Computed values

Ni1 Rh1 Sb2 Sr1 (space group P4/nmm, No. 129) by r²SCAN → permittivity at 633 nm (ε1) -3.7, permittivity at 633 nm (ε2) 8.5
Au1 Cu1 Zn3 (space group P2₁/m, No. 11) by r²SCAN → permittivity at 633 nm (ε1) -12, permittivity at 633 nm (ε2) 22
Ni5PdP2 (space group Immm) by r²SCAN → permittivity at 633 nm (ε1) -0.24, permittivity at 633 nm (ε2) 18
Mn1 Pt1 Si1 (space group P6̄m2, No. 187) by r²SCAN → permittivity at 633 nm (ε1) 6.1, permittivity at 633 nm (ε2) 18
TiNi2Ir (space group P4/mmm) by r²SCAN → permittivity at 633 nm (ε1) 14, permittivity at 633 nm (ε2) 58
NdPtSi (space group I41md) by r²SCAN → permittivity at 633 nm (ε1) -4.0, permittivity at 633 nm (ε2) 13
Y2MgPt3Si4 (space group P-4m2) by r²SCAN → permittivity at 633 nm (ε1) 1.4, permittivity at 633 nm (ε2) 13
Ag2 Au1 (space group I4/mmm, No. 139) by r²SCAN → permittivity at 633 nm (ε1) -16, permittivity at 633 nm (ε2) 2.0
Rh7 Sn1 (space group Fm3̄m, No. 225) by r²SCAN → permittivity at 633 nm (ε1) -27, permittivity at 633 nm (ε2) 25
Hf1 N3 Sc2 (space group P3̄m1, No. 164) by r²SCAN → permittivity at 633 nm (ε1) -1.4, permittivity at 633 nm (ε2) 0.57
Hf2ZrBi (space group P21/m) by r²SCAN → permittivity at 633 nm (ε1) 2.8, permittivity at 633 nm (ε2) 18
C1 Ge1 Mn2 (space group P6₃/mmc, No. 194) by r²SCAN → permittivity at 633 nm (ε1) 9.1, permittivity at 633 nm (ε2) 28
Mg1 Pd8 Sr3 (space group R3m, No. 160) by r²SCAN → permittivity at 633 nm (ε1) -6.1, permittivity at 633 nm (ε2) 17
F6 Ga1 Li1 Yb1 (space group P3̄1c, No. 163) by r²SCAN → permittivity at 633 nm (ε1) 1.8, permittivity at 633 nm (ε2) 0.12
Au1 Mg4 Pd1 Rh2 (space group R3̄m, No. 166) by r²SCAN → permittivity at 633 nm (ε1) -8.0, permittivity at 633 nm (ε2) 16
Ga1 Rh1 (space group P2₁3, No. 198) by r²SCAN → permittivity at 633 nm (ε1) -3.9, permittivity at 633 nm (ε2) 25
Cu1 Ru4 V3 (space group R3̄m, No. 166) by r²SCAN → permittivity at 633 nm (ε1) 6.7, permittivity at 633 nm (ε2) 48
Al13 Zn16 (space group I4̄3m, No. 217) by r²SCAN → permittivity at 633 nm (ε1) -52, permittivity at 633 nm (ε2) 29
Sc2RuZn (space group P4/mmm) by r²SCAN → permittivity at 633 nm (ε1) 2.9, permittivity at 633 nm (ε2) 18
La2 P1 Sr1 (space group R3m, No. 160) by r2SCAN+rVV10 → permittivity at 633 nm (ε1) -1.3, permittivity at 633 nm (ε2) 8.1
BaLaIn6 (space group Pmm2) by r²SCAN → permittivity at 633 nm (ε1) -5.5, permittivity at 633 nm (ε2) 23
Cs2Sn2Sb2Te (space group C2/m) by r2SCAN+rVV10 → permittivity at 633 nm (ε1) 5.5, permittivity at 633 nm (ε2) 4.9
Ca3 Cu4 Ga2 (space group C2/m, No. 12) by r²SCAN → permittivity at 633 nm (ε1) -8.0, permittivity at 633 nm (ε2) 11
C4 Nb2 Sc3 (space group C2/m, No. 12) by r²SCAN → permittivity at 633 nm (ε1) 5.9, permittivity at 633 nm (ε2) 17